r²SCAN gives TaCoRhCu (Pmmm) a volume of the conventional unit cell (4 atoms) of 52.24 Å³ and a volume per atom of 13.06 Å³.